{"formula": "Ba3WO6", "sg": "No. 14", "case": "temperature: 300", "xc": "r2SCAN+U", "lattice thermal conductivity along the most conductive direction at 300 K (BTE, r2SCAN+U) [W/m-K]": 0.96, "orientation-averaged κph at 300 K with all elements monoisotopic (Boltzmann transport, r2SCAN with a Hubbard U correction) [W/m-K]": 0.81, "four-phonon scattering fraction for heat-carrying modes at 300 K from the Boltzmann transport equation with r2SCAN+U [%]": 15.4, "thermal-conductivity-weighted median phonon mean free path Λ50 at 300 K (Boltzmann transport, r2SCAN with Hubbard U) [nm]": 1.9, "BTE-calculated LTC along the a axis at 300 K using r2SCAN+U [W/m-K]": 0.72, "r2SCAN+U phonon thermal conductivity in the b direction at 300 K from the Boltzmann transport equation [W/m-K]": 0.96}